Task: estimate the DFT-r2SCAN result for Ti2NiRuSb2 (I-42d) (remark: without LO-TO splitting).
Answer: highest phonon wavenumber at q = 0 (without LO–TO splitting) 287 cm^-1

Q: What does r2SCAN with the gap of HSE06, with independent particles give for triclinic BaTi₆O₁₃ (P1̄, triclinic)?
A: The largest principal refractive index in the long-wavelength limit is 2.30 and the effective single-oscillator energy is 7.4 eV.

Task: estimate the DFT-r2SCAN result for hexagonal IrB₃ (P6̄m2, hexagonal).
Answer: hyperbolic bandwidth 0.22 eV and average interband contribution to Im(ε) in the 800–2500 nm range 13

Task: estimate the DFT-r2SCAN result for monoclinic Hf₃BSe₃(010) surface (P2₁/m, monoclinic) (t_film = 5.3 Å).
Answer: DOS near EF (about ±0.2 eV) 0.499 states/eV per atom

Q: What does r2SCAN with HSE06 band edges give for a magnesium-on-aluminum antisite defect in monoclinic Mg₃Al₁₄O₂₄ (Cm, monoclinic) (4b position, fractional coordinates 0.0, 0.25, 0.38, optimal growth conditions for forming the defect) (remark: further charges may be stable)?
A: The E_form at the VBM (q = 0) is 1.09 eV and the E_form at the VBM (q = -1) is 2.84 eV.

Task: estimate the DFT-r2SCAN result for tetragonal CaY₂Si₂ (P4/mbm, tetragonal).
Answer: CIE L* 73, a* value 3, CIELAB b* -1 and CIELAB chroma 3

Q: What does DFT-r2SCAN give for the O 1s core level of cubic SrTiO3 (Pm-3m) (reference: IrO2, in space group 136)?
A: The binding energy below the valence band edge is 527.76 eV, the XPS binding energy shift is -2.24 eV, the core-level shift in the initial-state approximation is -3.38 eV and the core-level shift due to final-state effects is 1.14 eV.

Q: What does r2SCAN+U give for tetragonal LiCeF₄ (I4₁/a, tetragonal)?
A: The site-projected magnetic moment of Ce is 0.95 μ_B.

Task: estimate the DFT-PBEsol result for monoclinic In₅P₄Sb (Cm, monoclinic) (under uniaxial strain of +2% in the [100] direction).
Answer: min. optical phonon freq. at Γ (imag. as negative) 40.73 cm^-1

Task: estimate the DFT-HSE06 result for Ag 3d5/2 core electrons in triclinic C₁₄H₁₈Ag₂I₄N₂ (P1̄, triclinic).
Answer: binding energy below the valence band edge 364.82 eV

Q: What does DFT-r2SCAN give for orthorhombic Mn₂B₃(131) surface (Cmcm, orthorhombic) (B-terminated, with B and MnB beneath)?
A: The local moment on the manganese atoms nearest the surface is 3.00 μ_B.

Task: estimate the DFT-HSE06 result for Li2AcUF8 (I-4).
Answer: maximum absolute site-projected moment within U spheres 2.53 μ_B

Task: estimate the DFT-r2SCAN result for triclinic Mg₂V₂O₇(010) surface (O-terminated, with O, O and Mg₂V beneath, from the bulk band edges).
Answer: surface electron affinity 4.84 eV

Q: What does DFT-r2SCAN give for triclinic Ba₄GeN₄ (P1̄, triclinic)?
A: The elastic modulus c44 is 18.7 GPa, the elastic modulus c55 is 24.0 GPa, the elastic modulus c66 is 18.3 GPa, the elastic modulus c14 is -4.9 GPa, the elastic modulus c15 is 13.7 GPa and the elastic modulus c16 is -4.0 GPa.

Q: What does PBE+U give for α-Co₂SiO₄?
A: The computed direct band gap is 2.63 eV.

Q: What does DFT-r2SCAN give for orthorhombic Fe₂Co₃Zn (Cmmm, orthorhombic)?
A: The optical reflectivity R at 450 nm is 54 %, the optical reflectivity R at 550 nm is 55 %, the optical reflectivity R at 633 nm is 60 % and the optical reflectivity R at 650 nm is 61 %.

Task: estimate the r2SCAN+rVV10 result for monoclinic Sc₇Zr₂S₁₁ (C2/m, monoclinic).
Answer: magnetic moment per atom 0.00 μB per atom

Q: What does DFT-r2SCAN give for Ag3GaAl2 (Pmmn)?
A: The rigidity modulus is 39.6 GPa, the Young modulus is 105 GPa, the ν is 0.32, the mass density is 7.50 g/cm3, the inverse volume compressibility is 97.0 GPa and the universal anisotropy index (5G_V/GR + KV/KR − 6) is 0.17.

Task: estimate the DFT-r2SCAN result for cubic La₄PdAl₁₂ (Im3̄m, cubic).
Answer: CIE L* 83, a* value -3, CIELAB b* 0.00 and CIELAB chroma 3

Task: estimate the DFT-r2SCAN result for Sr2PtIn2 (C2/m).
Answer: real part ε1 of the complex permittivity for 633 nm light -2.6 and imaginary part of the dielectric function at 633 nm 14

Task: estimate the DFT-HSE06 result for a germanium interstitial in cubic Cs₂GeCl₆ (Fm3̄m, cubic) (remark: further charges may be stable).
Answer: ε(+4/+2) − Ev 1.97 eV, Ec − ε(+4/+2) 1.50 eV, ε(+2/0) − Ev 2.62 eV and Ec − ε(+2/0) 0.84 eV

Task: estimate the r2SCAN + SOC result for electrons in ScGaO3 (P63/mmc).
Answer: max. power factor/τ (T = 300 K) 2.5 ×10¹⁰ W/(m K² s) and max. power factor/τ (T = 900 K) 14 ×10¹⁰ W/(m K² s)

Q: What does DFT-r2SCAN give for CeVOSe2 (C2/m)?
A: The worst-axis ρ0λ is 125 ×10⁻¹⁶ Ω m² and the current spin polarisation P is 70 %.

Task: estimate the r2SCAN+rVV10 result for trigonal W₂MoTe₂Se₄ (P3m1, trigonal).
Answer: splitting of the top two valence bands 0.63 eV

Q: What does r2SCAN+rVV10 with HSE06 band edges give for PdCoO₂ (011̄2) on top of NbRuSb (110) (remark: this method failed a lab check: a barrier's change between two metals on one substrate)?
A: The φBn is 0.55 eV and the φBp is 0.44 eV.

Q: What does r2SCAN+rVV10 give for Fddd TiSi2(111) on P63/mmc Ru(0001)?
A: The ideal work of separation is 4.15 J/m², the shortest nearest-neighbour distance across the interface is 2.24 Å and the V_CPD is -0.566 eV.

Q: What does DFT-r2SCAN give for orthorhombic Ga₃PSe₃ (Pmn2₁, orthorhombic)?
A: The DOS effective mass md* of the conduction band is 0.20 m₀, the Nc at 300 K is 2.2e+18 per cm³, the energy separation to the next conduction band is 0.37 eV, the hole eff. mass is 0.87 m₀, the hole DOS mass mdh is 1.8 m₀ and the effective density of states in the valence band at 300 K is 5.8e+19 per cm³.

Task: estimate the MS2 result for Zr4N3 (I4/mmm) (remark: doubtful: it includes the strain energy of another functional's geometry).
Answer: formation energy from the elements -1.64 eV/atom

Task: estimate the DFT-r2SCAN result for cubic Li₄Ag₃CaF₁₂ (Im3̄, cubic).
Answer: per-atom electron population of the occupied Ag(4d) states 9.3, occupied Ag 4d band center relative to the valence band maximum -2.39 eV, per-atom electron population of the occupied F(2p) states 5.7 and occupied F 2p band center relative to the valence band maximum -2.99 eV

Task: estimate the DFT-r2SCAN result for rhombohedral MgRuF₆ (R3̄, rhombohedral).
Answer: elastic modulus c11 57.4 GPa, elastic modulus c12 -8.5 GPa, elastic modulus c13 27.1 GPa, elastic modulus c33 92.5 GPa, elastic modulus c44 47.0 GPa and elastic modulus c14 -21.5 GPa

Task: estimate the DFT-r2SCAN result for tetragonal K₂BiPaO₆ (P4/mmm, tetragonal).
Answer: mass density 6.53 g/cm3, energy above the convex hull of competing phases 41 meV atom⁻¹, cohesive energy of the solid 5.03 eV/atom and density of states at the Fermi level 0.04 per eV per atom

Task: estimate the r2SCAN+U result for orthorhombic Mg₃MnO₄ (Pmmm, orthorhombic) (at a temperature of 300 K).
Answer: intragranular κ_lat along the a axis (grain size 100 nm) 14 W m-1 K-1, b-axis κph within one 100 nm crystallite 8.9 W m-1 K-1 and c-axis κph within one 100 nm crystallite 8.7 W m-1 K-1